DFT results

1. AgRuTi4 (P4/mmm, tetragonal): r2SCAN+D3(BJ)-ATM unit cell volume (Z = 1) 96.22 Å³, volume per atom 16.04 Å³